Task: estimate the r2SCAN+rVV10 result for orthorhombic Br$_3$CsPb.
Answer: electric field gradient V$_{zz}$ at Cs 2.34 ×10²¹ V/m², Cs quadrupolar asymmetry parameter η$_Q$ 0.42, Cs quadrupolar coupling constant C$_Q$ (absolute value) 0.194 MHz, highest pure quadrupole resonance frequency of cesium 0.041 MHz, electric field gradient V$_{zz}$ at Pb 2.16 ×10²¹ V/m² and Pb quadrupolar asymmetry parameter η$_Q$ 0.46

Task: estimate the MS2 result for Ba3Ca [Fm-3m].
Answer: E$_f$ 0.02 eV/atom

Q: What does DFT-r2SCAN give for Zr 3d core-level photoemission in O$_6$Pb$_2$TiZr [R3m, #160] (reference: zirconium, in space group 194)?
A: The core-electron binding energy (CEBE) measured from the VB top is 179.47 eV, the shift in binding energy is 0.67 eV, the initial-state component of the XPS chemical shift is -1.26 eV and the screening contribution to the core-level shift is 1.93 eV.

Q: What does DFT-r2SCAN give for Al$_2$CuLaRh [P4/nmm, #129]?
A: The shear modulus G is 46.7 GPa, the Young's modulus is 121 GPa, the transverse contraction ratio is 0.29, the ρ$_{calc}$ is 6.39 g/cm3, the bulk modulus (K) is 95.6 GPa and the universal anisotropy index A^U is 0.23.

Q: What does DFT-r2SCAN give for Ga$_2$Pd$_9$Te [P4/mmm, #123]?
A: The Pd 4d partial density of states at the Fermi level per eV per Pd atom is 0.71, the Ga 4s partial density of states at the Fermi level per eV per Ga atom is 0.13, the Ga 4p partial density of states at the Fermi level per eV per Ga atom is 0.085, the Te 5s partial density of states at the Fermi level per eV per Te atom is 0.048 and the Te 5p partial density of states at the Fermi level per eV per Te atom is 0.61.

Task: estimate the DFT (LDA) result for Cu substituting for Cd in CdZn4O5 [I-4m2] (1 in 5) (remark: doubtful: it includes the strain energy of another functional's geometry).
Answer: substitution energy 1.51 eV

Task: estimate the DFT-r2SCAN result for La$_3$PdRh$_2$Sn$_3$ [P-62m, #189].
Answer: bulk elastic modulus 96 GPa

Q: What does r2SCAN+rVV10 give for SnS [P-1]?
A: The Pugh ratio (K/G) is 1.12, the longitudinal elastic wave velocity (v$_l$) is 3.01 km/s, the transverse sound velocity is 1.92 km/s, the mean sound velocity v$_m$ is 2.11 km/s, the T$_{Debye}$ is 216 K and the theoretical minimum κ$_L$ is 0.45 W/m-K.
Experiment gives SnS (Pnma) a longitudinal speed of sound of 3715 m/s (ultrasonic pulse echo), a transverse speed of sound of 1701 m/s (ultrasonic pulse echo) and a Debye temperature of 198 K (from elastic constants, ultrasonic pulse echo).

Task: estimate the r2SCAN+rVV10 result for amorphous In$_{0.7}$Ga$_{0.3}$O$_{1.5}$ (remark: a learned potential made the glass).
Answer: electronic dielectric constant ε$_{el}$ 4.22 and static dielectric constant 14.5

Q: What does DFT-HSE06 give for aluminum substituting for germanium in α-Ga$_4$GeO$_8$ (remark: further charges may be stable)?
A: The (0/+1) thermodynamic transition level above the valence band edge is 0.73 eV, the (0/+1) thermodynamic transition level below the conduction band edge is 3.55 eV, the (-1/0) thermodynamic transition level above the valence band edge is 0.97 eV and the (-1/0) thermodynamic transition level below the conduction band edge is 3.30 eV.

Task: estimate the DFT-r2SCAN result for the (101) surface of Ba2LaNb5O15 [P4/mbm].
Answer: electron work function 2.63 eV

Task: estimate the DFT-r2SCAN result for Al$_4$BaO$_7$ [Pmn2$_1$, #31] (temperature: 600 K).
Answer: grain-interior phonon thermal conductivity parallel to a at 100 nm grain size 1.3 W/m-K, lattice contribution to the thermal conductivity along b within one grain of size 100 nm 1.9 W/m-K and lattice thermal conductivity along the c axis within a single 100 nm grain 2.1 W/m-K

Q: What does r2SCAN+U give for Al$_3$CeEuO$_7$ [Cmm2, #35]?
A: The 5d orbital population per Ce atom (occupied states) is 1.1, the DOS-weighted average of E − E$_{VBM}$ over occupied Ce 5d states is -6.64 eV, the 4f orbital population per Ce atom (occupied states) is 1.2, the DOS-weighted average of E − E$_{VBM}$ over occupied Ce 4f states is -1.97 eV, the 5d orbital population per Eu atom (occupied states) is 0.8 and the DOS-weighted average of E − E$_{VBM}$ over occupied Eu 5d states is -6.35 eV.

Task: estimate the r2SCAN+rVV10 result for a cubic MgAu(110)/orthorhombic AlGaN$_2$(010) [wurtzite (10-10)] stack, coincidence cell 2 (remark: this method failed a lab check: work of separation).
Answer: interface separation energy 1.59 J m⁻²

Q: What does rVV10 give for C$_{22}$H$_{14}$N$_2$O$_2$S [C2/c, #15] (remark: doubtful)?
A: The hole effective mass (harmonic mean over directions) is 6.877 m_0.

Task: estimate the r2SCAN+U result for CrF$_3$ [R-3c, #167].
Answer: ρ$_{calc}$ 3.86 g/cm3
Experiment gives it a density of 3.8 g/cm³ (rhombohedral).

Task: estimate the DFT-r2SCAN result for CsCu$_3$Se$_5$Tm$_2$ [Cmcm, #63].
Answer: DOS effective mass m$_d$* of the conduction band 0.80 m_0, conduction band effective density of states N$_c$ at 300 K 1.8e+19 per cm³, CB1–CB2 separation 0.00 eV, effective hole mass 1.1 m_0, hole density-of-states effective mass 1.2 m_0 and hole effective density of states (Nv) at 300 K 3.4e+19 per cm³

Q: What does SG4 give for C12H14N4O6Zn [P-1]?
A: The electron effective mass m* is 1.86 m_0.

Task: estimate the r2SCAN+rVV10 result for Cs3MgBr5 [I4/mcm].
Answer: computed band gap 4.58 eV

Q: What does DFT-r2SCAN give for olivine-type GdGeNaO$_4$?
A: The Pugh ratio (K/G) is 2.09, the longitudinal elastic wave velocity (v$_l$) is 5.33 km/s, the transverse sound velocity is 2.88 km/s, the mean sound velocity v$_m$ is 3.21 km/s, the T$_{Debye}$ is 395 K and the theoretical minimum κ$_L$ is 1.1 W/m-K.

Task: estimate the DFT-r2SCAN result for AlGaSc [P-6m2, #187].
Answer: imaginary part of the dielectric constant due to interband transitions at 0.5 eV 15, imaginary part of the dielectric constant due to interband transitions at 0.75 eV 21, imaginary part of the dielectric constant due to interband transitions at 1 eV 29, imaginary part of the dielectric constant due to interband transitions at 1.25 eV 30, imaginary part of the dielectric constant due to interband transitions at 1.5 eV 27 and imaginary part of the dielectric constant due to interband transitions at 2 eV 20

Q: What does r2SCAN+U give for Cr$_2$NiO$_8$Sr [R-3, #148]?
A: The average Bader volume per Sr atom is 17.4 Å3, the average Bader volume per Ni atom is 8.5 Å3, the average Bader volume per Cr atom is 7.0 Å3 and the average Bader volume per O atom is 13.5 Å3.

Task: estimate the DFT-r2SCAN result for Ba$_2$In$_6$Sn [P-3m1, #164].
Answer: electric field gradient V$_{zz}$ at Ba 0.48 ×10²¹ V/m², Ba quadrupolar asymmetry parameter η$_Q$ 0.00, Ba quadrupolar coupling constant C$_Q$ (absolute value) 2.74 MHz, highest pure quadrupole resonance frequency of barium 1.37 MHz, electric field gradient V$_{zz}$ at In 9.00 ×10²¹ V/m² and In quadrupolar asymmetry parameter η$_Q$ 0.68

Task: estimate the DFT-r2SCAN result for Mg$_3$Mo$_3$N$_{10}$W$_2$ [Cmcm, #63].
Answer: E$_f$ -0.68 eV/atom

Task: estimate the DFT-r2SCAN result for NPr$_3$S$_3$ [Pnma, #62].
Answer: bulk elastic modulus 57 GPa

Task: estimate the DFT-r2SCAN result for La$_2$Li$_2$O$_2$SeTe [P4mm, #99].
Answer: La–O nearest-neighbor distance 2.39 Å, Li–Se nearest-neighbor distance 2.58 Å and Li–Te nearest-neighbor distance 2.74 Å

Q: What does DFT-r2SCAN give for AlIrMnRu [F-43m, #216]?
A: The average volume per atom is 13.4 Å³/atom.

Task: estimate the DFT-r2SCAN result for the (101) surface of Co2SiB [P21].
Answer: surface energy 1.78 J m⁻²

Task: estimate the r2SCAN + spin-orbit coupling result for CrIr$_5$Mo$_2$ [Amm2, #38].
Answer: orbital magnetic moment of chromium with spins along the a axis 0.070 μB

Task: estimate the DFT-r2SCAN result for CMnY$_2$Zn [P4/mmm, #123].
Answer: bare Drude plasma energy 3.11 eV, lowest principal unscreened plasma frequency 2.76 eV, energy of the lowest-lying plasmon 14.06 eV, total solar absorptance of an opaque surface 51 %, fraction of daylight transmitted by a 10-nm-thick film 28 % and energy width ΔE of the hyperbolic window 0.00 eV

Q: What does r2SCAN+rVV10 give for Br$_5$FrZn$_2$ [P2$_1$/m, #11]?
A: The E_above_hull is 49 meV per atom, the ρ$_{calc}$ is 4.79 g/cm3 and the ΔH$_f$ (incl. SOC) is -1.239 eV/atom.

Q: What does r2SCAN+rVV10 give for IrSe$_5$Y$_6$ [C2/m, #12]?
A: The ρ$_{calc}$ is 6.37 g/cm3, the energy relative to competing phases is -59 meV per atom, the cohesive energy is 5.83 eV/atom and the density of states at the Fermi level is 0.58 per eV per atom.